- RuTl2Cl6 (space group I4/mmm): r²SCAN+rVV10 B_0 25 GPa
- La2Fe2P2N (space group C2/m): DFT (r2SCAN) (remark: With all its spins parallel, the crystal lies 58 meV per spin above this order in r2SCAN, which is far less than in the model. So its spins don't follow the model, and none of these values can be relied on) average on-site plus induced spin moment μ_s per Fe 2.62 μB